DFT results

formula, space group, method, remark, result
Zn3PoO6, R3, r2SCAN meta-GGA, -, volume of the unit cell (hexagonal axes) 339.6 Å³; number of formula units Z 3
BaAu4, C2/m, r2SCAN meta-GGA, -, volume of the unit cell 245.4 Å³; number of formula units Z 2
ZrTi2N3, #71, PET-OMat-S (machine-learned potential), -, volume of the unit cell (12 atoms) 126.6 Å³
Tl4Ce3ScS8, #166, r2SCAN+rVV10, -, volume of the unit cell (hexagonal axes) 1286 Å³; number of formula units Z 3
matlockite-type CaHBr, -, optB86b-vdW, -, volume of the unit cell 115.2 Å³; number of atoms in the cell 6; volume per atom 19.20 Å³
ScTi3N4, #194, HSE06 hybrid DFT, -, volume of the unit cell 155.6 Å³; number of atoms in the cell 16; volume per atom 9.727 Å³
B2 CsI, -, r2SCAN+D3, -, volume of the unit cell (2 atoms) 95.08 Å³
Ba3Hf2PbO9, #164, r2SCAN meta-GGA, -, volume of the unit cell (Z = 1) 223.9 Å³
CdPo, F-43m, PET-MAD-S 1.6 (machine-learned potential), -, volume of the unit cell (Z = 4) 303.9 Å³
Li4Pd3, #139, DFT-LDA, -, volume of the unit cell 174.3 Å³; number of formula units Z 2; volume per atom 12.45 Å³
alpha-Tb, -, rVV10, -, volume of the unit cell 64.66 Å³; number of atoms in the cell 2
CaHfNP, #160, PET-OMat-S (machine-learned potential), -, volume of the unit cell (hexagonal axes) 199.9 Å³; number of formula units Z 3
Ni5PtCo2, #139, HSE06 hybrid DFT, doubtful: the cell isn't fully relaxed, volume of the unit cell (16 atoms) 193.6 Å³
Zr2Ni2Cu5, C2/m, r2SCAN meta-GGA, -, volume of the unit cell 241.0 Å³; number of atoms in the cell 18
K3Np2HfS6, C2/m, r2SCAN+rVV10, -, volume of the unit cell 598.8 Å³; number of atoms in the cell 24; volume per atom 24.95 Å³
HfWC2, #25, r2SCAN meta-GGA, -, volume of the unit cell 46.56 Å³; number of atoms in the cell 4
Fe4Mn8In3Ga, Pm-3m, MACE-MPA-0 (machine-learned potential), -, volume of the unit cell (16 atoms) 227.1 Å³
TlAgTe, #187, r2SCAN meta-GGA, -, volume of the unit cell (3 atoms) 92.87 Å³
Li2PtO3, #12, TM, doubtful: the cell isn't fully relaxed, volume of the unit cell (Z = 4) 221.1 Å³
TaN, #194, PET-OMat-S (machine-learned potential), -, volume of the unit cell 87.43 Å³; number of formula units Z 4
Y4As2Se3, #164, r2SCAN+rVV10, -, volume of the unit cell (9 atoms) 241.0 Å³; volume per atom 26.78 Å³
Al6Se5S, #156, r2SCAN+D3(BJ), -, volume of the unit cell 291.5 Å³; number of formula units Z 1; volume per atom 24.29 Å³
CaEuPdPtGe6, #38, r2SCAN meta-GGA, -, volume of the unit cell 399.5 Å³; number of atoms in the cell 20; volume per atom 19.97 Å³
Mg4AlGa3As4O4, P1, HSE06 hybrid DFT, -, volume of the unit cell (16 atoms) 268.9 Å³; volume per atom 16.81 Å³